{"formula": "rhombohedral Mo1 N2 Nb1 Zr1", "sg": "R3m", "xc": "PET-OMat-S (machine-learned potential)", "unit-cell volume (hexagonal axes, Z = 3) [Å³]": 191.3, "volume per atom [Å³]": 12.75}
{"formula": "Ti2GeSiO8", "sg": "C2", "xc": "MACE-MPA-0 (machine-learned potential)", "unit cell volume [Å³]": 481.0, "number of formula units Z": 2}
{"formula": "hexagonal Ga1 Mn1 O3", "sg": "P63/mmc", "xc": "DFT (r2SCAN)", "volume of the conventional unit cell [Å³]": 103.9, "number of atoms in the cell": 10}
{"formula": "cubic Ga6 Mn1 Sm2", "sg": "Fm-3m", "xc": "DFT (r2SCAN)", "conventional cell volume (Z = 4) [Å³]": 682.9}